1. WRu7 in P-6m2: r²SCAN percent change of axes for 1 percent of volume (a) 0.35, percent change of axes for 1 percent of volume (c) 0.30
2. Au1 Cs1 O1 in I4/mmm: r2SCAN+rVV10 percent change of axes for 1 percent of volume (a) 0.34, percent change of axes for 1 percent of volume (c) 0.32
3. Sr2GaTaO6 in I4/m: r²SCAN percent change of axes for 1 percent of volume (a) 0.36, percent change of axes for 1 percent of volume (c) 0.29
4. PbFCl-type strontium fluorochloride: r²SCAN percent change of axes for 1 percent of volume (a) 0.31, percent change of axes for 1 percent of volume (c) 0.38
5. Ba2 Co1 Cu2 O2 S2 in I4/mmm: r²SCAN (remark: In frozen waves, with the same functional and other k-points, the mode nearest to the one at 293 cm⁻¹ lies at 311, so that frequency is doubtful) percent change of axes for 1 percent of volume (a) 0.25, percent change of axes for 1 percent of volume (c) 0.51